DFT results

r2SCAN gives tetragonal La5Ni2Si (I4/mcm, No. 140) an imaginary part of the dielectric constant due to interband transitions at 0.5 eV of 98, an imaginary part of the dielectric constant due to interband transitions at 0.75 eV of 69, an imaginary part of the dielectric constant due to interband transitions at 1 eV of 47, an imaginary part of the dielectric constant due to interband transitions at 1.25 eV of 30, an imaginary part of the dielectric constant due to interband transitions at 1.5 eV of 22 and an imaginary part of the dielectric constant due to interband transitions at 2 eV of 22.

r2SCAN predicts that monoclinic CuAgAuZn3 (P21/m, No. 11) has an imaginary part of the dielectric constant due to interband transitions at 0.5 eV of 75, an imaginary part of the dielectric constant due to interband transitions at 0.75 eV of 27, an imaginary part of the dielectric constant due to interband transitions at 1 eV of 16, an imaginary part of the dielectric constant due to interband transitions at 1.25 eV of 17, an imaginary part of the dielectric constant due to interband transitions at 1.5 eV of 19 and an imaginary part of the dielectric constant due to interband transitions at 2 eV of 12.